Calculated properties

HfSi3O8 in C2 / DFT (PBE) / unit cell volume (Z = 2) 399.3 Å³
La3PuO6Cl3 in P2_1 / r²SCAN+U / unit cell volume 444.1 Å³ / number of formula units Z 2
Sc4Hf2AlInC2 in I4/mmm / PET-OMat-S (machine-learned potential) / unit cell volume 366.5 Å³ / number of atoms in the cell 20 / volume per atom 18.33 Å³
Y10Sn3Sb3 in P-62m / DFT (r2SCAN) / unit cell volume (Z = 1) 450.1 Å³ / volume per atom 28.13 Å³
CdHgZnTe3 in P3m1 / DFT (PBE) / unit cell volume (6 atoms) 207.6 Å³
CaLa4Ir in P2_1/m / DFT (r2SCAN) / unit cell volume (12 atoms) 438.8 Å³
BaBiSbO6 in P312 / DFT (r2SCAN) / unit cell volume 150.0 Å³ / number of atoms in the cell 9
AuAg5 in P4/mmm / DFT (r2SCAN) / unit cell volume (6 atoms) 103.8 Å³
CaFePN in P4/nmm / r²SCAN+rVV10 / unit cell volume (8 atoms) 105.6 Å³
Zr12AgIn3 in P4/mmm / DFT (r2SCAN) / unit cell volume 352.3 Å³ / number of formula units Z 1
HPOF2 in Pnma / r²SCAN+rVV10 / unit cell volume 241.8 Å³ / number of formula units Z 4
B20 AuBe / DFT (PBEsol) / unit cell volume 102.4 Å³ / number of atoms in the cell 8 / volume per atom 12.80 Å³
WTi3Se5Te3 in P3m1 / rVV10 / unit cell volume (Z = 1) 292.1 Å³
sodium tetrahydroaluminate in I4_1/amd / DFT (r2SCAN) / unit cell volume (24 atoms) 305.0 Å³
AlB2-type yttrium diboride / hybrid DFT (HSE06) / unit cell volume 36.03 Å³ / number of atoms in the cell 3
Nb2WMoCo8 in P3m1 / r²SCAN+rVV10 (remark: doubtful: a missing or small moment may come from starting with too little spin, or none) / unit cell volume 143.5 Å³ / number of formula units Z 1
CdInPSe in R3m / DFT-LDA / unit cell volume (hexagonal axes) 309.5 Å³ / number of formula units Z 3
Ti2MnAu9 in P4/mmm / PET-OMat-S (machine-learned potential) / unit cell volume (12 atoms) 211.7 Å³
SrCa2Ge6 in P6/mmm / DFT (r2SCAN) / unit cell volume 216.1 Å³ / number of atoms in the cell 9 / volume per atom 24.01 Å³
KInSe2 in C2/c / DFT (r2SCAN) / unit cell volume (Z = 16) 2059 Å³ / volume per atom 32.17 Å³
CsZr2F9 in I4/mcm / r²SCAN+rVV10 / unit cell volume 845.3 Å³ / number of formula units Z 4
Ca3Zn11 in Immm / DFT (r2SCAN) / unit cell volume (Z = 2) 504.8 Å³
LiLaO2 in P21/c / hybrid DFT (HSE06) / unit cell volume (Z = 4) 208.2 Å³
Nb2SSe3 in P3m1 / PBE+D3(BJ) / unit cell volume 123.7 Å³ / number of formula units Z 1 / volume per atom 20.61 Å³